First-principles data

compound; space group; case; functional; remark; ⟨dNN⟩ (Au site, 12-fold coordination) [Å]
AuSnBi; I4mm; on the lattice of AgSnBi; r2SCAN+rVV10; doubtful: the k-mesh, or the interpolation on it, may be too coarse; 3.143